trigonal Fe$_7$Al$_2$ (P-3m1, No. 164) was studied in r²SCAN, where its cell volume (9 atoms) equals 108.3 Å³ and its volume per atom equals 12.04 Å³.
Within r²SCAN, tetragonal strontium selenate (I4$_1$/a, No. 88) is found to have a unit-cell volume (24 atoms) of 334.1 Å³.
Within GGA-PBEsol, Ti3BO (Pmn21) is found to have a unit cell volume of 455.2 Å³ and a number of formula units Z of 8.
hexagonal BaAlSn (P-6m2, No. 187) was studied in SCAN, where its cell volume equals 97.07 Å³, its number of formula units Z equals 1 and its volume per atom equals 32.36 Å³.
tetragonal Cr$_2$In (I4/mmm, No. 139) was studied in vdW-DF3-opt1, where its volume of the unit cell (Z = 2) equals 85.10 Å³.
Within PET-OMAD-S (machine-learned potential), rhombohedral CdAlSbTe (R3m, No. 160) is found to have a cell volume (hexagonal axes) of 376.6 Å³, a number of formula units Z of 3 and a volume per atom of 31.38 Å³.
Within MACE-MPA-0 (machine-learned potential), ScTiCu2 (P4/mmm) is found to have a volume of the conventional unit cell (4 atoms) of 64.06 Å³ and a volume per atom of 16.02 Å³.
tetragonal CaGe$_2$P$_2$ (P4$_2$mc, No. 105) was studied in r²SCAN, where its volume of the conventional unit cell equals 447.4 Å³ and its number of atoms in the cell equals 20.
rhombohedral Ag$_6$Si (R-3m, No. 166) was studied in LDA, where its volume of the unit cell (hexagonal axes) equals 332.7 Å³ and its number of atoms in the cell equals 21.
Within rVV10, cubic TiIr$_2$Al (Fm-3m, No. 225) is found to have a unit cell volume of 237.1 Å³ and a number of atoms in the cell of 16.
Within PET-OMAD-S+D3(BJ) (machine-learned potential), GaNbS4 (P2/m) is found to have a volume of the unit cell of 109.0 Å³, a number of atoms in the cell of 6 and a volume per atom of 18.16 Å³.
tetragonal KIrO$_4$ (I4$_1$/a, No. 88) was studied in r²SCAN, where its unit cell volume equals 407.5 Å³ and its number of atoms in the cell equals 24.
Within r²SCAN, orthorhombic ScNiGe (Pnma, No. 62) is found to have a unit cell volume of 185.2 Å³ and a number of atoms in the cell of 12.
SnSi7C8 (Pm) was studied in r²SCAN, where its conventional cell volume equals 175.7 Å³ and its number of formula units Z equals 1.
trigonal Ta$_2$Si$_4$C$_3$Ge$_3$ (P3m1, No. 156) was studied in optB88-vdW, where its volume of the conventional unit cell (Z = 1) equals 177.4 Å³.
orthorhombic Pb$_2$TiSnO$_6$ (Pmm2, No. 25) was studied in GGA-PBEsol, where its cell volume equals 131.5 Å³ and its number of atoms in the cell equals 10.